First-principles data

DFT-LDA predicts that N_i[0] in cubic Si (silicon) (Ia-3) (32-atom supercell, elemental reference states) (remark: doubtful: it includes the strain energy of another functional's geometry) has an E_form of -0.93 eV.
PBE+D3(BJ) predicts that V_Pb[0] (site 1 of 2) in hexagonal PbI2 (lead(II) iodide) (P6_3mc) (supercell size: 36 atoms, chemical potential limit: Pb-rich) has an E_form of 3.46 eV.
r2SCAN+D3(BJ) predicts that a neutral Te-on-Sb antisite (3-fold site) in Bi2SbTe3 (P3m1) (36-atom cell, from the pure elements) (remark: doubtful: it includes the strain energy of another functional's geometry) has an E_form of 0.01 eV.
r2SCAN+D3(BJ) predicts that a neutral H interstitial in LiOH (P4/nmm) (48-atom cell, from the pure elements) has an E_form of 2.90 eV.
PET-OMAD-S (machine-learned potential) gives Ge_Ga[0] in hexagonal CaGaGe (P6_3/mmc) (36-atom supercell, elemental reference states) an E_form of 0.39 eV.
PBE+D3(BJ) predicts that V_Se[0] (next to 3 Ta) in trigonal TaW2SnSe3S5 (P3m1) (48-atom supercell, elemental reference states) has an E_form of 2.52 eV.
r2SCAN meta-GGA gives Ga_Lu[0] in L12 LuGa3 (supercell size: 32 atoms, chemical potential limit: Ga-rich) an E_form of 1.35 eV.
optB88-vdW gives Ta_Mo[0] in rhombohedral TaMoS2Se2 (R3m) (24-atom supercell, elemental reference states) (remark: doubtful: it includes the strain energy of another functional's geometry) an E_form of -0.65 eV.
PBE+D3(BJ) predicts that a neutral Se vacancy (next to 3 Ta) in TaSnSe4 (P-3m1) (24-atom cell, from the pure elements) has an E_form of 2.63 eV.
r2SCAN meta-GGA gives V_O[0] in cubic Ra2FeNbO6 (Fm-3m) (O-rich) an E_form of 3.47 eV.
DFT (PBE) predicts that Zn_i[0] in B3 zinc(II) oxide (supercell size: 32 atoms, chemical potential limit: Zn-rich) has an E_form of 3.36 eV.
DFT-LDA gives Mo_W[0] (next to 4 S and 2 Se) in monoclinic W2Mo2S5Se3 (Pm) (24-atom supercell, elemental reference states) (remark: doubtful: it includes the strain energy of another functional's geometry) an E_form of -0.31 eV.
PBEsol+D3(BJ) gives a neutral P-on-Ga antisite (next to 3 As and 1 P) in Ga3AlP2As2 (R3m) (32-atom cell, from the pure elements) (remark: doubtful: it includes the strain energy of another functional's geometry) an E_form of 2.39 eV.
rev-vdW-DF2 gives Cu_i[0] in trigonal TiSnS2Se2 (P3m1) (24-atom supercell, elemental reference states) an E_form of -0.15 eV.
DFT-LDA predicts that V_Sc[0] (site 2 of 2) in monoclinic YSc4N5 (C2/m) (30-atom supercell, elemental reference states) (remark: doubtful: it includes the strain energy of another functional's geometry) has an E_form of 9.89 eV.
SevenNet-0 (machine-learned potential) gives F_i[0] in tetragonal ordered Hf0.75Zr0.25O2 (P-4m2) (48-atom supercell, elemental reference states) an E_form of -0.43 eV.
r2SCAN+rVV10 gives a neutral Cd vacancy in MgCdSiSe4 (I-4) (Cd-rich) an E_form of 3.18 eV.
r2SCAN+SOC gives V_C[0] in rhombohedral HfZrCO (R3m) (28-atom supercell, elemental reference states) (remark: doubtful: it includes the strain energy of another functional's geometry) an E_form of 3.27 eV.
r2SCAN+rVV10 gives V_Se[0] in orthorhombic antimony triselenide (Pnma) (Se-rich) an E_form of 1.67 eV.
r2SCAN+rVV10 gives V_Se[0] in orthorhombic AgNbSe3 (Cmcm) (Se-rich) an E_form of 1.60 eV.
r2SCAN meta-GGA gives C_i[0] in trigonal TiNbAlC (P-3m1) (32-atom supercell, elemental reference states) an E_form of 1.44 eV.
DFT (PBE) predicts that V_Al[0] in orthorhombic ordered TiGa0.5Al0.5 (Cmmm) (32-atom supercell, elemental reference states) has an E_form of 2.47 eV.
DFT-LDA gives Sn_Si[0] (next to 4 Si) in tetragonal ordered Sn0.25Si0.75 (P-4m2) (supercell size: 32 atoms, chemical potential limit: Si-rich) an E_form of -0.26 eV.
PW91 predicts that V_S[0] (next to 2 Sn and 1 Ti) in monoclinic HfTiSn2S8 (C2/m) (24-atom supercell, elemental reference states) (remark: doubtful: it includes the strain energy of another functional's geometry) has an E_form of 0.85 eV.
SevenNet-l3i5 (machine-learned potential) gives V_O[0] (site 1 of 3) in orthorhombic ZrSn3O8 (Immm) (24-atom supercell, elemental reference states) an E_form of 4.55 eV.
rev-vdW-DF2 gives a neutral B vacancy in YNi2B2C (I4/mmm) (30-atom cell, from the pure elements) (remark: doubtful: it includes the strain energy of another functional's geometry) an E_form of 2.06 eV.
PET-OMat-S (machine-learned potential) predicts that V_C[0] in tetragonal Si2CGe (P-4m2) (-1% biaxial strain in the (001) plane of the ordered structure, 32-atom supercell, referenced to the pure elements) has an E_form of 0.35 eV.
PET-OMat-S (machine-learned potential) gives V_Cd[0] (next to 4 S) in orthorhombic ordered CdS0.75Se0.25 (Pmm2) (32-atom supercell, elemental reference states) an E_form of 3.89 eV.
AM05 gives V_Ge[0] (next to 1 Ge and 3 Si) in triclinic ordered Ge0.4Si0.6 (P-1) (supercell size: 30 atoms, chemical potential limit: Ge-rich) (remark: doubtful: it includes the strain energy of another functional's geometry) an E_form of 3.16 eV.
DFT (PBEsol) predicts that a neutral O interstitial in Ge3N4 (P31c) (28-atom cell, N-rich) has an E_form of 1.12 eV.
PET-MAD-S 1.6 (machine-learned potential) predicts that V_As[0] (site 1 of 2) in rhombohedral ordered GaP0.5As0.5 (R3m) (32-atom supercell, elemental reference states) has an E_form of 3.55 eV.
r2SCAN meta-GGA gives V_Cu[0] in tetragonal CaCuF4 (I4/mcm) (24-atom supercell, elemental reference states) (remark: doubtful: it includes the strain energy of another functional's geometry) an E_form of 6.41 eV.